Calculated properties

Bi4Ga4CdSe (R3m) | DFT (PBEsol) | volume of the conventional unit cell (hexagonal axes): 931.6 Å³ | number of atoms in the cell: 30
Mg2PN3 (Cmc21) | HSE06 hybrid DFT | volume of the conventional unit cell: 258.0 Å³ | number of atoms in the cell: 24
OsKO3 (R-3) | r2SCAN meta-GGA | volume of the conventional unit cell (hexagonal axes): 444.9 Å³ | number of formula units Z: 6
ScNiZn (Cmcm) | r2SCAN meta-GGA | volume of the conventional unit cell: 183.0 Å³ | number of atoms in the cell: 12 | volume per atom: 15.25 Å³